Mo3Nb2Ta (No. 123); r2SCAN meta-GGA; imaginary part of the interband dielectric function at 0.5 eV: 52; imaginary part of the interband dielectric function at 0.75 eV: 33; imaginary part of the interband dielectric function at 1 eV: 28; imaginary part of the interband dielectric function at 1.25 eV: 29; imaginary part of the interband dielectric function at 1.5 eV: 25; imaginary part of the interband dielectric function at 2 eV: 18
ordered Ta0.5Nb0.5Au (No. 51); r2SCAN meta-GGA; imaginary part of the interband dielectric function at 0.5 eV: 45; imaginary part of the interband dielectric function at 0.75 eV: 33; imaginary part of the interband dielectric function at 1 eV: 25; imaginary part of the interband dielectric function at 1.25 eV: 27; imaginary part of the interband dielectric function at 1.5 eV: 24; imaginary part of the interband dielectric function at 2 eV: 23
GaZnNb (No. 38); r2SCAN meta-GGA; imaginary part of the interband dielectric function at 3 eV: 17; imaginary part of the interband dielectric function at 5 eV: 15
1T-manganese diselenide; r2SCAN+rVV10; imaginary part of the interband dielectric function at 0.5 eV: 14; imaginary part of the interband dielectric function at 0.75 eV: 17; imaginary part of the interband dielectric function at 1 eV: 17; imaginary part of the interband dielectric function at 1.25 eV: 17; imaginary part of the interband dielectric function at 1.5 eV: 14; imaginary part of the interband dielectric function at 2 eV: 14
WMo3Te2Se2S4 (P3m1); r2SCAN+rVV10; imaginary part of the interband dielectric function at 3 eV: 14; imaginary part of the interband dielectric function at 5 eV: 13
Pr3Pt4 (R-3); r2SCAN meta-GGA; imaginary part of the interband dielectric function at 0.5 eV: 63; imaginary part of the interband dielectric function at 0.75 eV: 36; imaginary part of the interband dielectric function at 1 eV: 32; imaginary part of the interband dielectric function at 1.25 eV: 29; imaginary part of the interband dielectric function at 1.5 eV: 23; imaginary part of the interband dielectric function at 2 eV: 22
CuRu2La3 (No. 123); r2SCAN meta-GGA; imaginary part of the interband dielectric function at 3 eV: 16; imaginary part of the interband dielectric function at 5 eV: 8.1
Ru5Hf2GeB2 (No. 127); r2SCAN meta-GGA; imaginary part of the interband dielectric function at 0.5 eV: 36; imaginary part of the interband dielectric function at 0.75 eV: 27; imaginary part of the interband dielectric function at 1 eV: 17; imaginary part of the interband dielectric function at 1.25 eV: 11; imaginary part of the interband dielectric function at 1.5 eV: 13; imaginary part of the interband dielectric function at 2 eV: 17
Y3O2N (Pnma); r2SCAN meta-GGA; imaginary part of the interband dielectric function at 0.5 eV: 25; imaginary part of the interband dielectric function at 0.75 eV: 7.1; imaginary part of the interband dielectric function at 1 eV: 3.2; imaginary part of the interband dielectric function at 1.25 eV: 2.0; imaginary part of the interband dielectric function at 1.5 eV: 1.3; imaginary part of the interband dielectric function at 2 eV: 0.79
Al7AuCa2 (No. 99); r2SCAN meta-GGA; imaginary part of the interband dielectric function at 0.5 eV: 36; imaginary part of the interband dielectric function at 0.75 eV: 38; imaginary part of the interband dielectric function at 1 eV: 31; imaginary part of the interband dielectric function at 1.25 eV: 25; imaginary part of the interband dielectric function at 1.5 eV: 26; imaginary part of the interband dielectric function at 2 eV: 33
Ag2Mg3Sc3 (No. 47); r2SCAN meta-GGA; imaginary part of the interband dielectric function at 0.5 eV: 77; imaginary part of the interband dielectric function at 0.75 eV: 37; imaginary part of the interband dielectric function at 1 eV: 26; imaginary part of the interband dielectric function at 1.25 eV: 18; imaginary part of the interband dielectric function at 1.5 eV: 17; imaginary part of the interband dielectric function at 2 eV: 12
RuMnTaSi (No. 216); r2SCAN meta-GGA; imaginary part of the interband dielectric function at 3 eV: 21; imaginary part of the interband dielectric function at 5 eV: 16